Simulation summary

GaAs (110) [F-43m]/Sb2AsS2 (20-1) [C2/m]
functional: r2SCAN+rVV10
work of separation: 0.327 J/m²
shortest distance across: 3.21 Å
interface dipole: -0.302 eV